perturbation theory (r²SCAN) run on wurtzstannite Cu₂HgGeS₄, temperature: 300, bands: hse06, carriers: holes, doping: 19 finished: electronic dielectric constant supplied to AMSET = 9.8
perturbation theory (r²SCAN) run on Hg2SiTe4 in I-4, temperature: 600, bands: hse06, carriers: electrons, doping: 19 finished: electronic dielectric constant supplied to AMSET = 11.4